Simulation summary

Q: What does r²SCAN give for V13Rh3 [Amm2]?
A: The energy above hull is 26 meV/atom, the cohesive energy is 5.08 eV/atom, the states at Fermi level is 0.67 per eV per atom, the unenhanced Sommerfeld coefficient is 25.1 mJ/(mol K²) and the density is 7.63 g/cm³.

Q: What does r²SCAN give for RhTaO4 [I41md]?
A: The isochoric heat capacity (50 K) is 13.8 J/(mol K), the isochoric heat capacity (100 K) is 41.4 J/(mol K), the isochoric heat capacity (200 K) is 84.6 J/(mol K), the isochoric heat capacity (298 K) is 109.8 J/(mol K), the isochoric heat capacity (600 K) is 136.8 J/(mol K) and the isochoric heat capacity (1000 K) is 144.6 J/(mol K).

Task: estimate the PBEsol+DMFT result for HfTiGe [P4/nmm].
Answer: electronic heat capacity coefficient γ 6.975 mJ/(mol K²)

Q: What does r2SCAN, harmonic give for BaCuScS3 [Cmcm]?
A: The ratio of the lowest phonon gap's upper edge to its lower (1 if there is no gap) by r2SCAN is 1, the zero-point energy by r2SCAN is 34.6 meV per atom and the vibrational entropy at 298 K by r2SCAN is 190.8 J/(mol K).

Q: What does r²SCAN give for HgZnS2 [I-42d]?
A: The isochoric heat capacity (50 K) is 34.4 J/(mol K), the isochoric heat capacity (100 K) is 59.2 J/(mol K), the isochoric heat capacity (200 K) is 84.0 J/(mol K), the isochoric heat capacity (298 K) is 92.0 J/(mol K), the isochoric heat capacity (600 K) is 97.6 J/(mol K) and the isochoric heat capacity (1000 K) is 99.2 J/(mol K).

Q: What does PBEsol+DMFT give for ThCr2Si2-type TbFe2Ge2(100) surface [I4/mmm] (5.9 Å film)?
A: The electronic heat capacity coefficient γ is 58.35 mJ/(mol K²).

Q: What does r²SCAN give for Sc4PtZn2Ga [R-3m]?
A: The energy above hull is 0.0 meV/atom, the cohesive energy is 4.18 eV/atom, the states at Fermi level is 0.48 per eV per atom, the unenhanced Sommerfeld coefficient is 9.12 mJ/(mol K²), the density is 6.57 g/cm³ and the formation energy with spin-orbit coupling is -0.730 eV/atom.

Q: What does r²SCAN give for LaScSi [I4/mmm]?
A: The vibrational entropy (50 K) is 10.5 J/(mol K), the vibrational entropy (100 K) is 35.1 J/(mol K), the vibrational entropy (200 K) is 75.6 J/(mol K), the vibrational entropy (298 K) is 102.9 J/(mol K), the vibrational entropy (600 K) is 153.6 J/(mol K) and the vibrational entropy (1000 K) is 191.7 J/(mol K).

In the lab, ThPt4Ge12 (Im-3) shows a Sommerfeld coefficient of 40 mJ/(mol K²) (filled skutterudite, polycrystal).
Task: estimate the r²SCAN result for filled skutterudite ThPt4Ge12.
Answer: energy above hull 17 meV/atom, cohesive energy 4.82 eV/atom, states at Fermi level 0.41 per eV per atom, unenhanced Sommerfeld coefficient 16.7 mJ/(mol K²), density 9.74 g/cm³ and formation energy with spin-orbit coupling -0.385 eV/atom

Q: What does r²SCAN give for CaGa2P2 [P63/mmc]?
A: The isochoric heat capacity (50 K) is 25.0 J/(mol K), the isochoric heat capacity (100 K) is 64.0 J/(mol K), the isochoric heat capacity (200 K) is 101.5 J/(mol K), the isochoric heat capacity (298 K) is 113.0 J/(mol K), the isochoric heat capacity (600 K) is 121.5 J/(mol K) and the isochoric heat capacity (1000 K) is 123.5 J/(mol K).

Task: estimate the PBEsol+DMFT result for V5S8 [C2/m] (+0.5% biaxial strain in the (100) plane).
Answer: electronic heat capacity coefficient γ 70.41 mJ/(mol K²)

Q: What does PBEsol+DMFT give for TiV2N [P4/nmm]?
A: The electronic heat capacity coefficient γ is 8.772 mJ/(mol K²).

Q: What does r²SCAN give for Mn6Ga29 [P-1]?
A: The energy above hull is 51 meV/atom, the cohesive energy is 2.97 eV/atom, the states at Fermi level is 0.18 per eV per atom, the unenhanced Sommerfeld coefficient is 14.7 mJ/(mol K²) and the density is 6.70 g/cm³.

Task: estimate the PBEsol+DMFT result for Co2HfSi2 [I4/mmm] (+3.6% shear strain between [100] and [001]).
Answer: electronic heat capacity coefficient γ 7.600 mJ/(mol K²)

Task: estimate the r²SCAN result for Fe3GaAl [R-3m].
Answer: energy above hull 110 meV/atom, cohesive energy 4.16 eV/atom, states at Fermi level 0.47 per eV per atom, unenhanced Sommerfeld coefficient 5.60 mJ/(mol K²) and density 6.43 g/cm³

Task: estimate the r²SCAN result for LaHfNbO6 [P-31c].
Answer: vibrational entropy (50 K) 19.8 J/(mol K), vibrational entropy (100 K) 57.6 J/(mol K), vibrational entropy (200 K) 132.3 J/(mol K), vibrational entropy (298 K) 195.3 J/(mol K), vibrational entropy (600 K) 332.1 J/(mol K) and vibrational entropy (1000 K) 441.9 J/(mol K)

Task: estimate the r²SCAN result for BaY2F8 [C2/m].
Answer: vibrational entropy (50 K) 21 J/(mol K), vibrational entropy (100 K) 76 J/(mol K), vibrational entropy (200 K) 190 J/(mol K), vibrational entropy (298 K) 280 J/(mol K), vibrational entropy (600 K) 459 J/(mol K) and vibrational entropy (1000 K) 596 J/(mol K)

Task: estimate the r²SCAN result for VMnRh2 [P4/mmm].
Answer: energy above hull 60 meV/atom, cohesive energy 5.10 eV/atom, states at Fermi level 1.09 per eV per atom, unenhanced Sommerfeld coefficient 10.32 mJ/(mol K²) and density 9.49 g/cm³

Task: estimate the PBEsol+DMFT result for Y4Co2NiGa [Pmm2].
Answer: electronic heat capacity coefficient γ 15.656 mJ/(mol K²)

Measurements on V3B4 (Immm) find a heat capacity of 119.01 J/(mol K) (298 K).
Task: estimate the r²SCAN result for V3B4 [Immm].
Answer: heat capacity at constant pressure at 300 K 113.4 J/(mol K), specific heat at 300 K 0.579 J/(g K) and electrons part of heat capacity 2.1 J/(mol K)

Q: What does r²SCAN give for Cu4Au [C2/m]?
A: The energy above hull is 37 meV/atom, the cohesive energy is 3.80 eV/atom, the states at Fermi level is 0.26 per eV per atom, the unenhanced Sommerfeld coefficient is 3.10 mJ/(mol K²), the density is 11.72 g/cm³ and the formation energy with spin-orbit coupling is -0.006 eV/atom.

Q: What does r²SCAN give for WFe2Pt9 [P4/mmm]?
A: The energy above hull is 25 meV/atom, the cohesive energy is 5.98 eV/atom, the states at Fermi level is 0.67 per eV per atom, the unenhanced Sommerfeld coefficient is 18.8 mJ/(mol K²), the density is 19.05 g/cm³ and the formation energy with spin-orbit coupling is -0.256 eV/atom.

Q: What does r²SCAN give for Ca2CoRhO6 [P-1]?
A: The energy above hull is 89 meV/atom, the cohesive energy is 5.04 eV/atom, the states at Fermi level is 0.38 per eV per atom, the unenhanced Sommerfeld coefficient is 9.0 mJ/(mol K²) and the density is 5.27 g/cm³.

Task: estimate the r²SCAN result for BaPt2In2 [C2/c].
Answer: energy above hull 9 meV/atom, cohesive energy 4.42 eV/atom, states at Fermi level 0.49 per eV per atom, unenhanced Sommerfeld coefficient 5.70 mJ/(mol K²), density 9.75 g/cm³ and formation energy with spin-orbit coupling -0.754 eV/atom

Experiment gives SrAl2O4 (P21) a standard entropy of 108.8 J/(mol K) (298 K).
Task: estimate the r²SCAN result for SrAl2O4 [P21].
Answer: vibrational entropy (50 K) 9.1 J/(mol K), vibrational entropy (100 K) 32.9 J/(mol K), vibrational entropy (200 K) 81.9 J/(mol K), vibrational entropy (298 K) 125.3 J/(mol K), vibrational entropy (600 K) 223.3 J/(mol K) and vibrational entropy (1000 K) 306.6 J/(mol K)

Q: What does r²SCAN give for Nd3Co3Ga [Cmcm]?
A: The energy above hull is 62 meV/atom, the states at Fermi level is 0.69 per eV per atom, the unenhanced Sommerfeld coefficient is 11.41 mJ/(mol K²), the density is 7.72 g/cm³ and the net moment without 4f moments is 0.00 μB per formula unit.

Task: estimate the r2SCAN+U result for YCrO3 [Pnma].
Answer: vibrational entropy (50 K) 3.0 J/(mol K), vibrational entropy (100 K) 16.0 J/(mol K), vibrational entropy (200 K) 52.0 J/(mol K), vibrational entropy (298 K) 85.5 J/(mol K), vibrational entropy (600 K) 160.0 J/(mol K) and vibrational entropy (1000 K) 220.5 J/(mol K)

Task: estimate the r2SCAN, harmonic result for TiNi8Ga3 [Pmma].
Answer: vibrational entropy at 298 K by r2SCAN 343 J/(mol K), highest phonon at Γ without the LO shift by r2SCAN 295 cm⁻¹, most imaginary phonon (negative, or 0 if there is none) by r2SCAN 0 cm⁻¹, lowest optical phonon at Γ (negative if imaginary) by r2SCAN 101 cm⁻¹, mean phonon frequency by r2SCAN 195 cm⁻¹ and zero-point energy by r2SCAN 36.3 meV per atom

Q: What does r²SCAN give for Ca3Ag2Ge4 [C2/m]?
A: The energy above hull is 39 meV/atom, the cohesive energy is 3.56 eV/atom, the states at Fermi level is 0.46 per eV per atom, the unenhanced Sommerfeld coefficient is 9.90 mJ/(mol K²) and the density is 5.09 g/cm³.

Task: estimate the PBEsol+DMFT result for TiVAs [P-62m] (on the lattice of TiCrAs).
Answer: electronic heat capacity coefficient γ 16.122 mJ/(mol K²)

Q: What does r²SCAN give for Sc2V4Co3C3 [C2/c]?
A: The energy above hull is 36 meV/atom, the cohesive energy is 5.77 eV/atom, the states at Fermi level is 0.51 per eV per atom, the unenhanced Sommerfeld coefficient is 14.4 mJ/(mol K²) and the density is 5.89 g/cm³.

Task: estimate the r²SCAN result for MnPt6Au [P4/mmm].
Answer: energy above hull 30 meV/atom, cohesive energy 5.33 eV/atom, states at Fermi level 0.82 per eV per atom, unenhanced Sommerfeld coefficient 15.44 mJ/(mol K²), density 19.2 g/cm³ and formation energy with spin-orbit coupling -0.226 eV/atom